Calculated properties

- AgO8ScW2 (C2/c): r2SCAN electron Frohlich coupling 2.65, electron polaron binding 199 meV, mean longitudinal polar phonon 72 meV
- BaBiPtSb (Cmcm), 121Sb Mössbauer spectroscopy: r2SCAN+rVV10 isomer shift against InSb (Sb) -0.02 mm/s, quadrupole coupling (Sb) 6.73 mm/s, field gradient Vzz (Sb) -15.4 ×10²¹ V/m², field gradient's asymmetry (Sb) 0.26
- Gd3NbO7 (P-1): r2SCAN volume 13.7 Å³/atom
- CaCo2MnO6 (Cm): r2SCAN shear modulus 61 GPa, Young's modulus 158 GPa
- hafnium disulfide (R-3m), at 1.5 GPa: PET-OMat-S+D3(BJ) (machine-learned potential) lowest optical phonon at the zone centre (negative if imaginary) 147.9 cm⁻¹
- CsLiY2O4 (Cmcm): r2SCAN shifted to the HSE06 gap onset of direct absorption at 1 per μm 5.48 eV, theoretical onset above band gap 0.38 eV, onset of direct absorption at 10 per μm 5.94 eV, direct absorption at 589 nm 0.00 per μm, efficiency of an ideal solar cell 0.5 μm thick by direct absorption 0.0 %
- MoPt2 (Immm), (001) surface, 16.5 Å film: optB88-vdW (remark: doubtful: it includes the strain energy of another functional's geometry) surface energy 2.49 J/m2
- Cu2MgY2 (P4/mbm): r2SCAN mean linear thermal expansion at 300 K 13.7 ppm/K, fully quasi harmonic thermal expansion at 300 K 14.5 ppm/K, electrons part of thermal expansion 0.3 ppm/K, mean Gruneisen parameter at 300 K 1.39, thermal pressure at 300 K 2.6 MPa/K, zero point swelling 0.43 % of volume
- ZrAl3-type InPd3 (I4/mmm), +1% biaxial strain in the (100) plane: HSE06 theoretical band gap 0.00 eV
- CCa2 (P4_2/mnm): r2SCAN+rVV10 magnetic moment 0.00 μB/atom
- HfRu3Si4 (Pm): r2SCAN (remark: doubtful: it includes the strain energy of another functional's geometry) formation energy -0.49 eV/atom
- PtAlRhO6 (P-31c): r2SCAN states at Fermi level with spin-orbit coupling 0.24 per eV per atom, cohesive energy with spin-orbit coupling 4.83 eV/atom
- Li2TaNb5O16 (P1): PBEsol static dielectric constant 31.4
- Al2Ir (Immm): MACE-MPA-0 (machine-learned potential) shear modulus (Hill average) 92.63 GPa, Young's modulus (Hill average) 240.0 GPa, Poisson's ratio (Hill average) 0.295, longitudinal speed of sound in a polycrystal 5.763 km/s, transverse speed of sound in a polycrystal 3.106 km/s, elastic Debye temperature 426.4 K
- I8Li3MgNa3 (R-3m): r2SCAN+rVV10 energy above hull 8 meV/atom, cohesive energy 2.82 eV/atom, density 4.03 g/cm³, formation energy with spin-orbit coupling -1.356 eV/atom
- Hf2MnPd9 (P4/mmm): r2SCAN+SOC spin magnetisation 0.27 T
- Pb3S4SeSn2 (R3m): LDA formation energy -0.54 eV/atom
- GaHLiSb (P3m1): vdW-DF2 (remark: doubtful) electron effective mass 0.26 m_e
- Mn3Pt4Cu (Pmmm): r2SCAN log moment slope with log volume 0.40, hydrostatic bulk modulus 188 GPa
- Ir2MgSr2 (Immm): r2SCAN states at the Fermi level 0.54 per eV per atom
- Eu3MnO6 (R-3): HSE06 theoretical gap of one spin 4.16 eV
- CaPt2Zn3 (P6/mmm): r2SCAN states at Fermi level with spin-orbit coupling 0.33 per eV per atom, cohesive energy with spin-orbit coupling 3.51 eV/atom
- tin ditelluride (Pa-3), started as pyrite: r2SCAN+rVV10 (remark: doubtful) density of states within about 0.4 eV of the Fermi level 0.543 states/eV per atom
- Ga5Ti3 (Pmmm): HSE06 lowest optical phonon at the zone centre (negative if imaginary) 111.1 cm⁻¹